DFT results

cubic ZrCoNiIn in F-43m, #216; r2SCAN meta-GGA; shear modulus: 80.8 GPa; Young's modulus: 205 GPa; Poisson ratio: 0.27; density: 8.60 g/cm³; hydrostatic bulk modulus: 146 GPa; universal anisotropy index: 0.36